DFT results

With rVV10, we obtain for an atomically thin sheet of ZrSHBr [R3m] (1 layer) a cleavage energy of 0.42 J/m².
With DFT (r2SCAN), we obtain for Ta3Sb [Pm-3n] an ω_max of 227 cm⁻¹, a DOS-weighted average phonon frequency ωav of 142 cm⁻¹, a Debye temperature from the mean lattice vibrational frequency of 273 K, a largest frequency gap in the phonon band structure of 0 cm⁻¹, a zero-point energy (ZPE) of 26.4 meV atom⁻¹ and a heat capacity per unit mass at constant volume and 298 K of 0.144 J/(g K).
Calculations on IrRu3 [Imm2] with RPA@r2SCAN yield a ΔE_mix vs. P63/mmc Ru and P63/mmc Ir of -55.67 meV atom⁻¹.
With r2SCAN+U+rVV10, we obtain for W6PCl17 [C2] a heat capacity per unit mass at constant volume and 298 K of 0.315 J/(g K).
With r2SCAN+rVV10 with dielectric-dependent hybrid r2SCAN band edges, we obtain for tetragonal CuAlSe2(101)/tetragonal MgGeP2(101), fit 2 (remark: this method missed its lab check) a band offset CBM(CuAlSe2) − CBM(MgGeP2) of 0.29 eV.
With DFT-PBEsol, we obtain for Bi3SbO2Se4 [Cm] a lowest q = 0 optical phonon frequency ν_opt (minus sign if imaginary) of 39.58 cm⁻¹.
Calculations on Ba2In4GaGe3 [P-4m2] with DFT (r2SCAN) yield a compression modulus of 47 GPa.
With r2SCAN+rVV10 with HSE06 band edges, we obtain for ML WSi2N4 contacted by NiSi2(111) (remark: this method failed a lab check: a barrier's change between two contacts, against spectra) a φBn of 1.49 eV and a φBp of 1.20 eV.
With DFT (r2SCAN), we obtain for the C15 ZrCo2 (110) surface [Fd-3m] (top layer half a layer of Co, then ZrCo) a surface energy of 2.43 J/m².
Calculations on KCa2(HPO4)(H2PO4)3·2H2O [P1] with DFT (r2SCAN) yield an E_form of -1.98 eV/atom.
Calculations on MoWN2 [P-6m2] (3 + 3 superlattice) with MGGAC yield a mean density of states in a window of roughly ±0.4 eV centred on EF of 0.567 states/eV per atom.
With DFT (r2SCAN), we obtain for TiAg4 [I4/m] an ωp of 2.79 eV, a root-mean-square Fermi velocity of 4.11 ×10⁵ m/s, a λ × ρ0 of 27.3 ×10⁻¹⁶ Ω m², a minimum plasma energy ħω_p of 1.94 eV, a maximum plasma frequency of 3.97 eV and a resistivity–mean free path product along the best axis of 12.8 ×10⁻¹⁶ Ω m².
Calculations on SrAg2ScF8 [P-1] with hybrid DFT (HSE06) yield a theoretical band gap of 0.64 eV.
With HSE06, as a correction to r2SCAN, we obtain for the YAlO3 (010) surface [Pbcm] (against: GaAs) (remark: about 0.7 eV less on a face of like energy) a surface HSE06 ionization potential of 7.87 eV and an E_vac − EC (HSE06) of 0.85 eV.
With DFT (r2SCAN), we obtain for RuRh8 [I4/mmm] a per-atom electron population of the occupied Ru(4d) states of 7.1, an occupied Ru 4d band center relative to the Fermi level of -3.31 eV, a per-atom electron population of the occupied Rh(4d) states of 8.1 and an occupied Rh 4d band center relative to the Fermi level of -3.17 eV.
Calculations on Sn2Ge3Si14 [C2221] with r2SCAN+rVV10 yield a crystallographic density Dx of 3.38 g/cm³, an energy relative to competing phases of 50 meV atom⁻¹ and a cohesive energy (E_coh) of 4.50 eV/atom.
With DFT (r2SCAN), we obtain for Ca2ZnIn [P4/mmm] an unscreened free-carrier plasma energy ħω_p of 4.51 eV, a smallest principal Drude plasma energy ħω_p of 3.65 eV, a first (lowest) plasmon energy of 11.46 eV, a localised surface plasmon Q factor (−ε1/ε2) for 633 nm light of 0.61, a percentage of solar radiation absorbed by an opaque slab of 32 % and a luminous transmittance of a 10 nm thick film of 36 %.
With r2SCANh, we obtain for Nb3N5 [Cmcm] a theoretical band gap of 1.72 eV.
Calculations on thenardite-type Ag2SO4 with DFT (r2SCAN) yield an energy above the convex hull of 0.0 meV atom⁻¹, a cohesive energy (E_coh) of 3.85 eV/atom and a crystallographic density Dx of 5.41 g/cm³. When it is measured, the density is 5.45 g/cm³ (orthorhombic).
With r2SCAN+rVV10, we obtain for IrWSe4 [Cm] a compression modulus of 47 GPa.
With PBEsol+SOC, we obtain for L12 ZrPt3 [Pm-3m] a ρ(300 K) of 12.0 μΩ·cm.
Calculations on La2VIr4Si3 [P-4m2] with DFT (r2SCAN) yield a magnetic moment per atom of 0.00 μ_B/atom.
With r2SCAN with HSE06 band edges, we obtain for a vacant nitrogen site (Va_N) in Na2Li(NH2)3 [P42/m] (site 8k at 0.2 0.72 0.34, in equilibrium with the phases into which the crystal would decompose) (remark: further charges may be stable) a formation energy for EF in the middle of the band gap of 0.08 eV.
With MS-B86bl, we obtain for BaPd2Si2 [P4/nmm] a V/N of 20.9 Å3/atom.
Calculations on a vacant oxygen site (Va_O) in beta-Y2Si2O7 [C2/m] (site 2c at 0 0 0.5) with r2SCAN with HSE06 band edges (remark: further charges may be stable) yield a (2+/0) charge transition level above the VBM of 4.11 eV and a (2+/0) charge transition level below the CBM of 2.49 eV.
With hybrid DFT (HSE06), we obtain for PrPmV2O8 [I-4m2] (remark: 4f levels left out) a theoretical band gap of 4.52 eV.
With hybrid DFT (HSE06), we obtain for YRu2P2 [I4/mmm] a lowest q = 0 optical phonon frequency ν_opt (minus sign if imaginary) of 106.0 cm⁻¹.
With DFT (r2SCAN), we obtain for La2Ir5P2 [P4/mmm] an ωp of 3.31 eV, a root-mean-square Fermi velocity of 5.26 ×10⁵ m/s, a λ × ρ0 of 25.1 ×10⁻¹⁶ Ω m², a minimum plasma energy ħω_p of 1.94 eV, a maximum plasma frequency of 3.81 eV and a resistivity–mean free path product along the best axis of 19.1 ×10⁻¹⁶ Ω m².
With hybrid DFT (HSE06), we obtain for MnPd3Al4 [P4/mmm] a theoretical band gap of 0.00 eV.
Calculations on ZrCl2 [P63/mmc] with r2SCAN+D4 yield an energy barrier for interlayer sliding of 0.81 meV/Å^2 and a sliding barrier ΔE_slide (larger value if there are two inequivalent gaps) of 0.81 meV/Å^2.
Calculations on CuIn3P2Te2 [P-4m2] with DFT (r2SCAN) yield a maximum directional lattice thermal conductivity at 300 K from the Boltzmann transport equation with r2SCAN of 12.97 W m-1 K-1.
With DFT (r2SCAN), we obtain for 193Ir Mössbauer spectroscopy of La3IrC4 [C2/m] an Ir isomer shift δ (vs. Ir metal) of 1.90 mm/s.